Simulation summary

| Crystal | Space group | Functional | Result |
|---|---|---|---|
| CoBeB | Cmcm | r2SCAN | unit cell volume 92.64 Å³; number of formula units Z 4 |
| SrMg6Zn4 | P-6m2 | PBEsol | cell volume (11 atoms) 229.2 Å³ |